Simulation summary

Nb1 P2 Ta1 (space group C2) / GGA-PBE / volume of the unit cell (24 atoms): 383.6 Å³
Bi1 O3 Ti1 (space group R-3c) / optB86b-vdW / volume of the unit cell (hexagonal axes, 30 atoms): 363.0 Å³ / volume per atom: 12.10 Å³
Ba1 Cu1 (space group P63/mmc) / r²SCAN / volume of the unit cell: 287.0 Å³ / number of formula units Z: 4
Ag2 Sn2 Sr1 Zr1 (space group R3m) / GGA-PBEsol / volume of the unit cell (hexagonal axes): 447.7 Å³ / number of atoms in the cell: 18